{"formula": "Sc3RuAl3Sn2", "sg": "P-62m", "xc": "r2SCAN", "shear modulus G [GPa]": 58.3, "E [GPa]": 144, "Poisson's ratio": 0.23, "crystal density [g/cm^3]": 5.22, "bulk modulus (K) [GPa]": 89.0, "Ranganathan–Ostoja-Starzewski anisotropy index": 0.26}
{"formula": "Zr2InC MAX phase", "sg": "P63/mmc", "xc": "phonons alone in PBEsol, at 300 K", "electron mean free path at 300 K [nm]": 14.8}
{"formula": "tetragonal Ba(OH)Br·2H2O", "sg": "P4/nmm", "xc": "r²SCAN+rVV10", "in-plane (ab) hole effective mass [m_e]": 4.8, "effective hole mass along the crystallographic c axis [m_e]": 5.5}
{"formula": "triclinic Cs2Li2TiO4", "sg": "P-1", "xc": "r2SCAN", "static relative permittivity": 9.7}